{"formula": "F-43m ZnSe(110) on Ibam SiSe2(010)", "xc": "r²SCAN+rVV10 with HSE06 band edges", "hole barrier from ZnSe into SiSe2 [eV]": 0.13, "electron barrier from SiSe2 into ZnSe [eV]": -0.19}
{"formula": "Sn4AsTe2Se", "sg": "P2/m", "xc": "r²SCAN+rVV10", "maximum ρλ over the transport axes [×10⁻¹⁶ Ω m²]": 26.0}
{"formula": "V5W3O20", "sg": "P1, #1", "xc": "r²SCAN+U", "remark": "without LO-TO splitting", "maximum zone-center phonon frequency (no LO-TO splitting) [cm⁻¹]": 969}
{"formula": "BaPd2S4", "sg": "P21/m, #11", "case": "N incorporated on the S sublattice, 2e Wyckoff site, (x, y, z) = (0.03, 0.25, 0.79)", "xc": "r²SCAN with HSE06 band edges", "zero-phonon line for hole capture in charge state -1 [eV]": 1.58, "E_rel (h⁺ capture at q = -1) [eV]": 0.57, "mean energy of the phonons coupled to hole capture by a centre of charge -1 [meV]": 38, "classical barrier for nonradiative hole capture in charge state -1 [eV]": 0.45, "peak photon energy emitted if hole capture by the -1 charge state is radiative [eV]": 1.01, "PL FWHM (300 K, hole capture, initial charge -1) [eV]": 0.44}
{"formula": "SrAg3Se3", "sg": "R-3, #148", "xc": "r²SCAN+rVV10", "main component Vzz of the EFG tensor at Se [×10²¹ V/m²]": 2.59, "selenium electric field gradient (EFG) asymmetry parameter": 0.72}
{"formula": "ordered In0.3Ga0.3Al0.4P0.6Sb0.4", "sg": "Cm, #8", "xc": "DFT (r2SCAN)", "lattice constant a [Å]": 34.06, "unit cell dimension b [Å]": 4.145, "length of lattice vector c [Å]": 7.192, "ρ [g/cm3]": 4.375, "mean nearest-neighbor separation [Å]": 2.474, "β (conventional cell) [°]": 93.90}
{"formula": "Sc2MgAu2", "sg": "P4/mbm", "xc": "DFT (r2SCAN)", "unscreened free-carrier plasma energy ħω_p [eV]": 3.99, "minimum unscreened plasma energy over polarizations [eV]": 3.58, "energy of the lowest-lying plasmon [eV]": 4.80, "transparency bandwidth above the plasmon resonance [eV]": 0.00, "−Re(ε)/Im(ε) at a wavelength of 633 nm": 0.33, "αs (opaque sample) [%]": 38}
{"formula": "ordered Sc5Ge1.5Si1.5", "sg": "P-62m, #189", "xc": "DFT (r2SCAN)", "C11 [GPa]": 216, "C12 [GPa]": 51.6, "C13 [GPa]": 36.7, "C33 [GPa]": 157, "C44 [GPa]": 70.3}
{"formula": "Ba2ZrSnO6", "sg": "P4/mmm, #123", "xc": "DFT (PBEsol)", "C33 [GPa]": 308.4, "C44 [GPa]": 88.92, "Poisson's ratio (Hill)": 0.245, "polycrystalline longitudinal sound velocity [km s⁻¹]": 6.531, "shear sound speed (polycrystalline) [km s⁻¹]": 3.794, "θD from the mean sound velocity [K]": 515.9}
{"formula": "Mn3Ir3Co3PbSi2", "sg": "Imm2", "xc": "DFT (PBEsol)", "density of states N(E) averaged over approximately EF ± 0.4 eV [states/eV per atom]": 0.722, "degree of spin polarisation around EF [%]": 31.26, "GH [GPa]": 73.20, "E_VRH [GPa]": 197.5, "maximum site-projected spin moment [Bohr magnetons]": 3.181, "Poisson's ratio (Hill)": 0.349}
{"formula": "ordered In0.2Al0.8P0.4As0.6", "sg": "I-4m2, #119", "xc": "DFT (r2SCAN)", "lattice constant a [Å]": 4.012, "length of lattice vector c [Å]": 28.45, "ρ [g/cm3]": 3.695, "mean nearest-neighbor separation [Å]": 2.437}
{"formula": "LiHo3Ge2O8F2", "sg": "C2/c", "case": "O vacancy, site 8f at 0.23 0.41 0.67", "xc": "hybrid DFT (HSE06)", "remark": "further charges may be stable; 4f levels left out", "(+2/0) transition level above the valence band [eV]": 2.95, "(+2/0) transition level below the conduction band [eV]": 3.23}